Computed values

- niobium phosphide (NbP) (No. 109): PBE unit cell volume (Z = 4) 127.9 Å³
- Co4Ru4Si3Ge (No. 6): r²SCAN volume of the unit cell 145.3 Å³, number of atoms in the cell 12, volume per atom 12.11 Å³
- Hf3Mo2Pd intermetallic (No. 65): PBEsol unit cell volume (Z = 2) 211.0 Å³
- half-Heusler HfIrSb (F-43m): r²SCAN volume of the unit cell 250.0 Å³, number of formula units Z 4
- Ti3Si5O16 (P1): r²SCANh cell volume (72 atoms) 841.0 Å³
- MgCoSn intermetallic (No. 129): HSE06 (remark: doubtful) unit-cell volume 116.6 Å³, number of formula units Z 2, volume per atom 19.44 Å³
- zinc-blende cadmium sulfide: PBE cell volume (Z = 4) 208.4 Å³
- strontium copper fluoride (Sr2CuF6) (No. 64): r²SCAN cell volume V (Z = 4) 536.4 Å³
- K3BO3 (No. 14): r²SCAN+rVV10 volume of the conventional unit cell 444.1 Å³, number of formula units Z 4
- Mg2NbN3 (Cmcm): PBEsol unit cell volume 292.2 Å³, number of formula units Z 4
- Hg2Mg2SeTe3 (No. 115): PET-OMat-S (machine-learned potential) cell volume (8 atoms) 272.9 Å³
- Mo3Mn5Ni3Al (P3m1): PBE unit cell volume 147.2 Å³, number of formula units Z 1
- strontium calcium cobalt nitride (SrCaCo4N4) (No. 97): r²SCAN unit cell volume 287.4 Å³, number of formula units Z 2
- Cu3Al3Se4S2 (Cm): HSE06 unit cell volume 504.8 Å³, number of formula units Z 2, volume per atom 21.03 Å³
- Hf3TaFe8 intermetallic (No. 156): r²SCAN conventional cell volume 171.4 Å³, number of formula units Z 1, volume per atom 14.28 Å³
- Ti2Ni3 intermetallic (No. 12): PBEsol unit cell volume 123.3 Å³, number of formula units Z 2